When monoclinic GaRh4Y4 [C2/m] is calculated with r2SCAN meta-GGA, the cell volume is 371.5 Å³ and the number of formula units Z is 2.

We ran DFT-LDA on rhombohedral Sc3C2 [R-3c] and found that its unit cell volume (hexagonal axes) is 433.0 Å³ and its number of formula units Z is 6.

When cubic Cu4ScMg [F-43m] is calculated with r2SCAN meta-GGA, the cell volume V (24 atoms) is 343.2 Å³.

When trigonal TaHf3P4 [P3m1] is calculated with rev-vdW-DF2, the unit cell volume is 139.1 Å³, the number of formula units Z is 1 and the volume per atom is 17.38 Å³.

When trigonal WBiLiO6 [P312] is calculated with r²SCAN+rVV10, the unit cell volume is 99.00 Å³, the number of formula units Z is 1 and the volume per atom is 11.00 Å³.

We ran r2SCAN meta-GGA on triclinic AlPbCa2F9 [P-1] and found that its cell volume is 342.9 Å³, its number of atoms in the cell is 26 and its volume per atom is 13.19 Å³.

When hexagonal RhHfSi [P-62m] is calculated with MACE-MPA-0 (machine-learned potential), the unit-cell volume (9 atoms) is 143.1 Å³.

When orthorhombic SnCd3Pt3Sb [Pmm2] is calculated with GGA-PBE, the unit cell volume (Z = 1) is 174.5 Å³ and the volume per atom is 21.81 Å³.

We ran GGA-PBEsol on tetragonal CuNa4RbO2Se [P4/mmm] and found that its conventional cell volume is 194.4 Å³, its number of formula units Z is 1 and its volume per atom is 21.60 Å³.

When tetragonal NiPt9Ta2 [P4/mmm] is calculated with GGA-PBEsol, the unit cell volume (Z = 1) is 179.5 Å³ and the volume per atom is 14.96 Å³.

When LaAu [Cmcm] is calculated with GGA-PBEsol, the volume of the conventional unit cell is 212.6 Å³ and the number of atoms in the cell is 8.

We ran GGA-PBEsol on Ca4As2ClI [C2/m] (remark: doubtful: it relaxed to a cell whose proportions differ from the given one's by over 8%) and found that its volume of the unit cell (16 atoms) is 443.7 Å³.

We ran GGA-PBEsol on hexagonal AuAgAl2O4 [P-6m2] and found that its volume of the unit cell (Z = 1) is 88.10 Å³.

We ran HSE06 hybrid DFT on tetragonal GaNa2F5 [P4/mmm] and found that its cell volume V (Z = 1) is 118.5 Å³ and its volume per atom is 14.81 Å³.

When cubic europium hexaboride [Pm-3m] is calculated with vdW-DF-cx, the unit-cell volume (7 atoms) is 71.19 Å³.

We ran PBE+D3(BJ)+SOC on hexagonal SnC3 [P-6m2] and found that its unit cell volume is 62.89 Å³ and its number of atoms in the cell is 4.